formula	space group	method	density [g/cm³]	energy above competing phases [meV/atom]
F6FeMg	C2, #5	r2SCAN+U	3.06	95